Computed values

amorphous TiO2-WO3-Nb2O5-La2O3 (molar ratio 37.2:34.6:15.4:12.8)
functional: r2SCAN+rVV10
remark: a learned potential made the glass
gravimetric density: 5.330 g cm⁻³
Young modulus: 71.813 GPa
cation coordination number (mean): 5.816
average bond length: 2.071 Å
per-atom formation energy: -2.972 eV atom⁻¹

Co13Pt3 [Imm2, no. 44]
functional: r2SCAN
volumetric mass density: 11.99 g cm⁻³
energy relative to competing phases: 27 meV atom⁻¹
cohesive energy (E_coh): 4.97 eV atom⁻¹
DOS(EF): 0.68 per eV per atom

HCl [Cmc21, no. 36]
functional: r2SCAN+rVV10
volumetric mass density: 1.68 g cm⁻³
energy relative to competing phases: -526 meV atom⁻¹
cohesive energy (E_coh): 2.46 eV atom⁻¹
measured: density 1.507 g/cm³ (rhombic, 81 K)

MnIr6Ga5 [Immm, no. 71]
functional: r2SCAN
volumetric mass density: 15.55 g cm⁻³
energy relative to competing phases: -5 meV atom⁻¹
cohesive energy (E_coh): 5.49 eV atom⁻¹
DOS(EF): 0.16 per eV per atom

CaZn2O3 [Cmc21]
functional: r2SCAN
volumetric mass density: 4.54 g cm⁻³
energy relative to competing phases: 44 meV atom⁻¹
cohesive energy (E_coh): 4.36 eV atom⁻¹

Ti3In [I4/mmm]
functional: r2SCAN
volumetric mass density: 5.88 g cm⁻³
energy relative to competing phases: -27 meV atom⁻¹
cohesive energy (E_coh): 4.31 eV atom⁻¹
DOS(EF): 0.62 per eV per atom

amorphous Sn6Se94
functional: r2SCAN+rVV10
remark: a learned potential made the glass
specific mass: 4.34 g cm⁻³

La2Bi2OS4F [P-4m2, no. 115]
functional: r2SCAN
volumetric mass density: 6.46 g cm⁻³

ScNaTe2 [P-3m1, no. 164]
functional: r2SCAN
volumetric mass density: 4.614 g cm⁻³
nearest-neighbor distance averaged over all atoms: 3.019 Å
a: 4.217 Å
unit-cell parameter c: 7.550 Å
mean Na-site bond distance (CN = 6): 3.219 Å

Sc2Sb2Se3Te3 [Pm, no. 6]
functional: r2SCAN
remark: doubtful: the cells may differ in a second way, such as a distortion that only some of them made, so their differences needn't come from the stated change
volumetric mass density: 5.339 g cm⁻³
nearest-neighbor distance averaged over all atoms: 2.750 Å
a: 7.048 Å
unit-cell edge length b: 4.087 Å
unit-cell parameter c: 10.60 Å
lattice angle β of the conventional cell: 103.9 °

Na2CdSnS4 [I-4, no. 82]
functional: r2SCAN
volumetric mass density: 3.15 g cm⁻³
energy relative to competing phases: 27 meV atom⁻¹
cohesive energy (E_coh): 3.24 eV atom⁻¹

Zr3TlB5 [R-3m, no. 166]
functional: r2SCAN
volumetric mass density: 7.81 g cm⁻³
energy relative to competing phases: 30 meV atom⁻¹
cohesive energy (E_coh): 6.45 eV atom⁻¹
DOS(EF): 0.24 per eV per atom